First-principles data

Crystal; Space group; Functional; Remark; Energy of the next band above the CBM at the same k-point, relative to the CBM [eV]; Smallest vertical gap to the next band up among states near the conduction band edge [eV]
rhombohedral TlGaF6; R-3; r2SCAN+rVV10; or more; 5.00; 5.00